DFT results

Calculations on Mn2SiO4 [Pnma] with PBE0 yield a calculated VBM–CBM gap of 4.52 eV.

Calculations on ScSe3Y [Imm2] with HSE06 yield a calculated VBM–CBM gap of 1.68 eV.

With r²SCAN0, we obtain for InO4V-V a calculated VBM–CBM gap of 4.04 eV.

With DD-r²SCANH, we obtain for Al4P3As [I-42m] (+1.2% uniaxial strain along [001]) a calculated VBM–CBM gap of 2.24 eV.

Calculations on BrO4TmW [P-1] with HSE06 (remark: 4f levels left out) yield a calculated VBM–CBM gap of 3.67 eV.

Calculations on H4N2Sr [I41/amd] with HSE06 yield a calculated VBM–CBM gap of 3.75 eV.

Calculations on I4MoOTl [C2] with HSE06 yield a calculated VBM–CBM gap of 1.21 eV.

With PBEsol, we obtain for K2Ni3O7 [P-1] a calculated VBM–CBM gap of 0.62 eV.

With HSE06, we obtain for Ge4Ir5RuTa2 [I4/mmm] (+1.6% biaxial strain in the (001) plane) a calculated VBM–CBM gap of 0.00 eV.

With HSE06, we obtain for ordered CdS0.25Se0.75 [Pm] (+1.6% biaxial strain in the (001) plane, other dimensions held) a calculated VBM–CBM gap of 1.53 eV.

With HSE06, we obtain for the (100) face of IrTa [Pmma] (13.7 Å film) a calculated VBM–CBM gap of 0.00 eV.

Calculations on Cu3LaPd9 [C2/m] with r2SCAN yield a calculated VBM–CBM gap of 0.00 eV.